Computed values

Crystal, Space group, System, Theory, Remark, Result
europium gadolinium gold telluride (EuGdAuTe3), #11, -, r2SCAN+rVV10, -, plasma frequency 0.47 eV; rms Fermi velocity 1.40 ×10⁵ m/s; resistivity times mean free path 507 ×10⁻¹⁶ Ω m²; lowest plasma frequency 0.22 eV; highest plasma frequency 0.59 eV; resistivity times mean free path along best axis 358 ×10⁻¹⁶ Ω m²
manganese titanium tin oxide (Mn3Ti3Sn2O16), #8, -, r2SCAN+U, -, electron mass (along b) 2.3 m_e; electron mass (along a) 5.4 m_e; electron mass (normal to the ab plane) 13 m_e
Ba2Pd2Ga intermetallic, #15, -, DFT-r2SCAN, -, plasma frequency 2.25 eV; rms Fermi velocity 4.31 ×10⁵ m/s; resistivity times mean free path 45.8 ×10⁻¹⁶ Ω m²; lowest plasma frequency 1.51 eV; highest plasma frequency 3.00 eV; resistivity times mean free path along best axis 27.5 ×10⁻¹⁶ Ω m²
Ni6Cu3Al intermetallic, #11, -, DFT-r2SCAN, -, field gradient Vzz (Al) -0.78 ×10²¹ V/m²; field gradient's asymmetry (Al) 0.50; quadrupole coupling size (Al) 2.77 MHz; highest NQR line (Al) 0.795 MHz
strontium lead titanium oxide (Sr2PbTiO6), #14, -, DFT-r2SCAN, -, nearest neighbours (Ti–O) 1.96 Å; nearest neighbours (Pb–O) 2.16 Å; nearest neighbours (Sr–O) 2.52 Å
a-Al0.54Si0.28B0.18O1.64, -, -, DFT-r2SCAN, a learned potential made the glass, static dielectric constant 5.566
a-O0.6In0.4, -, "substitutional La impurity at the In site (La_In), mean over sites", DFT-r2SCAN, the same calculation in HSE06 failed its lab check; a learned potential made the glass, transition level above valence band (+1/0) 0.05 eV
strontium tin oxide (Sr6SnO8), #225, conduction electrons, HSE06 with spin–orbit coupling, -, Seebeck coefficient at 300 K (doping 1e+18 per cm³) -376 μV/K; Seebeck coefficient at 300 K (doping 1e+19 per cm³) -188 μV/K; Seebeck coefficient at 300 K (doping 1e+20 per cm³) -56 μV/K
lead platinum chloride (PbPtCl6), #166, -, r2SCAN+rVV10, -, field gradient Vzz (Pb) -20.7 ×10²¹ V/m²; field gradient's asymmetry (Pb) 0.00; field gradient Vzz (Cl) 25.7 ×10²¹ V/m²; field gradient's asymmetry (Cl) 0.43; quadrupole coupling size (Cl) 50.8 MHz; highest NQR line (Cl) 26.2 MHz
AuPClF3, #62, -, DFT-HSE06, -, theoretical band gap 4.20 eV
CeCoAl intermetallic, #12, -, DFT-r2SCAN, -, bulk modulus 87 GPa
Dy3Al2, P42/mnm, -, DFT-r2SCAN, -, volume 25.6 Å³ per atom
Ag3ZrBr2Cl6, #12, -, r2SCAN+rVV10, -, "band centre from the Fermi level (filled shells, Cl 3p) -3.02 eV"
indium zirconium selenide (InZrSe2), #12, -, r2SCAN+rVV10, -, quadrupole coupling size (Zr) 13.7 MHz; highest NQR line (Zr) 3.96 MHz; field gradient Vzz (Se) 5.22 ×10²¹ V/m²; field gradient's asymmetry (Se) 0.27
La4PtGa12 intermetallic, #229, -, DFT-r2SCAN, -, mean Bader charge (La) 1.31 e; mean Bader charge (Pt) -1.20 e; mean Bader charge (Ga) -0.34 e
SrY2Sn2, P4/mbm, -, DFT-r2SCAN, -, "electrons per atom (filled shells, Y 4d) 2.1; band centre from the Fermi level (filled shells, Y 4d) -1.50 eV; electrons per atom (filled shells, Sn 5s) 1.4; band centre from the Fermi level (filled shells, Sn 5s) -7.51 eV; electrons per atom (filled shells, Sn 5p) 3.3; band centre from the Fermi level (filled shells, Sn 5p) -2.19 eV"